Within r2SCAN+rVV10, a monoclinic K$_{4}$Ge(P$_{2}$S$_{6}$)$_{2}$(001) slab [#15] (KS termination above 2 S, from the bulk band edges) is found to have a valence band maximum below the vacuum level of 5.6 eV.

an orthorhombic GaAlO$_{3}$(100) slab [#33] (2 O (out of Ga$_{2}$Al$_{2}$O$_{3}$) termination above Ga$_{2}$Al$_{2}$O (out of Ga$_{2}$Al$_{2}$O$_{3}$) and 6 O, from the bulk band edges) was studied in DFT-HSE06, where its valence band maximum below the vacuum level equals 8.4 eV.

Within DFT-HSE06, an orthorhombic Ba$_{3}$Sr$_{4}$O$_{7}$(011) slab [#71] (half a plane of Ba termination above O, Ba, O and Sr, from the bulk band edges) is found to have a valence band maximum below the vacuum level of 3.6 eV.

Within DFT-HSE06, a half-Heusler DyPtSb(311) slab (half a plane of Dy termination above Pt, from the bulk band edges) (remark: 4f levels left out) is found to have a valence band maximum below the vacuum level of 3.5 eV.

Within DFT-HSE06, a rhombohedral Mg$_{4}$CdTe$_{5}$(11$\bar{2}$0) slab [#160] (9.1 Å film) is found to have a valence band maximum below the vacuum level of 6.2 eV.

a triclinic C$_{7}$H$_{6}$CuMo$_{2}$N$_{4}$O$_{7}$(102) slab [#2] (O (out of OH) termination above O, O, H (out of OH) and MoC$_{3}$OH$_{3}$, from the bulk band edges) was studied in r2SCAN+rVV10, where its valence band maximum below the vacuum level equals 6.8 eV.

Within DFT-HSE06, a trigonal CaBe$_{2}$As$_{2}$(0001) slab [#164] (Be termination above As, from the bulk band edges) is found to have a valence band maximum below the vacuum level of 4.8 eV.

a rhombohedral ZnGaAsS(11$\bar{2}$0) slab [#160] (5.9 Å film) was studied in r2SCAN+D3(BJ), where its valence band maximum below the vacuum level equals 5.7 eV.

a rhombohedral YInTe$_{2}$(0001) slab [#166] was studied in r2SCAN+rVV10, where its valence band maximum below the vacuum level equals 3.9 eV.

Within DFT-PBEsol, the (110) surface of SnS2 [I-42d] (10.1 Å film) is found to have a valence band maximum below the vacuum level of 6.5 eV. Experiment gives SnS2 (P-3m1) a surface ionisation energy of 6.44 eV (single crystal, 300 K, slight surface contamination, possible band bending, XPS).